Calculated properties

Formula; Symmetry; System; Theory; Static dielectric constant
CsLaCdTe3; Cmcm; -; r²SCAN and r²SCAN+rVV10; 11
LiIrF6; R-3; -; r²SCAN and HSE06; 5
LiSr2CoN2; P42/mnm, #136; -; r²SCAN and HSE06; 15
CsNa2BiBr6; R3; +2.4% biaxial strain in the (0001) plane; r²SCAN; 9
alpha-MnO(OH); -; -; r²SCAN+U and HSE06; 9
Mg3SeO2; Cmc21, #36; -; GGA-PBEsol; 10
chalcopyrite MgGeP2; -; -; r²SCAN; 11
BeCdSiO4; I-4, #82; -; GGA-PBEsol; 8
K3TaSeS3; R3c, #161; -; r²SCAN+rVV10; 7
MgZn5Te6; Pmm2; -; GGA-PBEsol; 11
BeZn3Se4; P-43m, #215; -; r²SCAN+D4; 9
BiInS3; P21/m, #11; -; r²SCAN and r²SCAN+rVV10; 35
FeAlW2O8; P-1, #2; -; r²SCAN+U and HSE06; 23
Na2BrCl; Cmmm; -; GGA-PBEsol; 4
KCuCl2; R-3m, #166; (0001) plane strained biaxially by +2%; LDA; 3
Ag4ZrSe4; I-42m, #121; -; r²SCAN and r²SCAN+rVV10; 9